Simulation summary

r2SCAN meta-GGA run on monoclinic Hf-Ti-Mn compound HfTi6Mn2 (C2/m, no. 12) finished: interband part of Im ε(ω) at a photon energy of 3 eV = 22, interband part of Im ε(ω) at a photon energy of 5 eV = 8.9
r2SCAN meta-GGA run on rhombohedral Ca-La-Pt compound Ca2LaPt9 (R-3m, no. 166) finished: interband part of Im ε(ω) at a photon energy of 3 eV = 13, interband part of Im ε(ω) at a photon energy of 5 eV = 6.3
r2SCAN meta-GGA run on tetragonal iron silicide Fe2Si (P4/mmm, no. 123) finished: interband part of Im ε(ω) at a photon energy of 0.5 eV = 28, interband part of Im ε(ω) at a photon energy of 0.75 eV = 34, interband part of Im ε(ω) at a photon energy of 1 eV = 30, interband part of Im ε(ω) at a photon energy of 1.25 eV = 23, interband part of Im ε(ω) at a photon energy of 1.5 eV = 25, interband part of Im ε(ω) at a photon energy of 2 eV = 23
r2SCAN meta-GGA run on orthorhombic Y-Pt-Zn compound YPtZn2 (Cmcm, no. 63) finished: interband part of Im ε(ω) at a photon energy of 3 eV = 10, interband part of Im ε(ω) at a photon energy of 5 eV = 4.8